Simulation summary

Y3Co2In3 (space group Amm2) was studied in r2SCAN, where its magnetization M equals 0.0 μB per atom. KLYF (space group P21/c) was studied in r2SCAN, where its electron mass parallel to the b-axis equals 0.62 m_e, its electron effective mass at 13° from the normal to the ab plane equals 0.66 m_e and its electron m* at 13° relative to the a axis equals 0.72 m_e.